Calculations on Ba2RhIn (space group Cm) with r2SCAN+rVV10 yield a mass density of 5.21 g/cm3. With HSE06, we obtain for interstitial Cu (Cu_i) in O0.6Sc0.4 glass (avg. over sites) (remark: this method failed its lab check; a learned potential made the glass) an effective electron–electron correlation energy U (charge state +2) of 1.54 eV, an effective electron–electron correlation energy U (charge state +1) of 2.22 eV and an effective electron–electron correlation energy U (charge state 0) of -0.55 eV. With r2SCAN + spin-orbit coupling, we obtain for holes in the valence band of half-Heusler SnIrNb (remark: The undoped crystal's own electrons and holes change the coefficient by 10 μV/K or more up to 10¹⁸ per cm³ at 600 K and up to 10¹⁹ at 900 K, and the second set's often at heavier doping and lower temperature too. Those values, of which some even have their sign reversed, hang on the gap, and on giving electrons and holes the same relaxation time. HSE06 gives these bands a gap of 1.24 eV) a maximum S²σ/τ at 300 K of 36 ×10¹⁰ W/(m K² s), a maximum S²σ/τ at 600 K of 100 ×10¹⁰ W/(m K² s) and a maximum S²σ/τ at 900 K of 150 ×10¹⁰ W/(m K² s). Calculations on TiZr3Sb2P2 (space group #156) with r2SCAN yield an intraband plasma frequency of 2.31 eV, an RMS Fermi velocity of 3.79 ×10⁵ m/s, a ρ0 × λ of 38.5 ×10⁻¹⁶ Ω m², an ωp,min of 1.99 eV, a maximum plasma frequency of 2.46 eV and a best-axis ρλ of 33.6 ×10⁻¹⁶ Ω m².